* La2U3O12 in P-3m1: r2SCAN volume of the conventional unit cell (Z = 1) 232.9 Å³
* FeAsS in P21/c: PET-OMat-S (machine-learned potential) unit-cell volume (Z = 4) 173.8 Å³
* Cs2H4AsPO8 in Pm: r²SCAN+rVV10 unit cell volume 228.6 Å³, number of atoms in the cell 16
* TiPt2Ni in P4/mmm: SevenNet-l3i5 (machine-learned potential) volume of the conventional unit cell 57.13 Å³, number of formula units Z 1
* Y3Sn4 in Cmcm: r2SCAN unit-cell volume (Z = 4) 768.0 Å³
* Ag2HgGeSe2Te2 in C2: PBEsol unit cell volume (Z = 2) 456.6 Å³
* Ti4Mo in I4/m: PBEsol unit cell volume 162.2 Å³, number of formula units Z 2
* MgZn4SSe4 in I-4m2: r2SCAN cell volume 454.6 Å³, number of formula units Z 2, volume per atom 22.73 Å³
* cubic perovskite ScLaO3: MACE-MPA-0 (machine-learned potential) volume of the conventional unit cell 67.55 Å³, number of formula units Z 1
* CdZr3 in Fmmm: OFR2 unit cell volume 345.5 Å³, number of formula units Z 4
* Cs2NaTiF6 in Fm-3m: SevenNet-l3i5 (machine-learned potential) unit-cell volume 705.2 Å³, number of formula units Z 4
* Mg2BeZnSe4 in I-42m: r2SCAN unit cell volume (Z = 2) 366.3 Å³
* RbKNaTiOF5 in Imm2: r2SCAN cell volume (20 atoms) 295.2 Å³, volume per atom 14.76 Å³
* cementite (Fe3C) in Pnma: PET-OMat (a learned potential that was trained on PBE), at its own relaxed structure and not DFT's volume of the conventional unit cell 150.9 Å³, number of formula units Z 4
* PtNiGe2 in P21/m: PBEsol unit-cell volume (Z = 2) 117.5 Å³
* HfIrCoIn in Imm2: PBEsol unit cell volume (Z = 2) 126.9 Å³
* CsKCd2As2 in P4mm: WC unit cell volume 172.9 Å³, number of formula units Z 1
* LaPb3 in Pm-3m: r²SCAN+D3(BJ) conventional cell volume 118.2 Å³, number of formula units Z 1, volume per atom 29.54 Å³
* SrMgGe in Pnma: r2SCAN cell volume V 309.1 Å³, number of atoms in the cell 12
* Pd8CuAu in Cmmm: PBEsol unit cell volume 290.2 Å³, number of atoms in the cell 20, volume per atom 14.51 Å³
* MgHgZnCdS4 in Cm: PET-OMat-S (machine-learned potential) volume of the unit cell 383.1 Å³, number of formula units Z 2, volume per atom 23.95 Å³
* B4NPAs2 in P-4m2: SCAN unit cell volume 88.49 Å³, number of formula units Z 1, volume per atom 11.06 Å³
* BaMgN2H2 in I4/mcm: HSE06 volume of the conventional unit cell (Z = 4) 285.6 Å³
* Tb2GeNbN5 in Cmc21: r2SCAN unit-cell volume (36 atoms) 437.4 Å³, volume per atom 12.15 Å³